First-principles data

| Formula | Space group | Functional | Volume of the unit cell [Å³] | Number of formula units Z | Volume per atom [Å³] |
|---|---|---|---|---|---|
| NiB | Cmcm | r²SCAN | 63.20 | 4 | 7.900 |